First-principles data

YFe4Si2 [Pnnm, orthorhombic]; r²SCAN; volume magnetization μ0M: 1.07 T; spin polarisation P(EF): 24 %
SrSb2 [P21/m, monoclinic]; r2SCAN+rVV10; E_form: -0.82 eV/atom
Zn2Ge [Fm-3m, cubic]; HSE06 (remark: without LO-TO splitting); ω_max(Γ): 157 1/cm
Y3(SeO3)4F [P63, hexagonal]; r²SCAN; atomic volume: 15.8 A^3/atom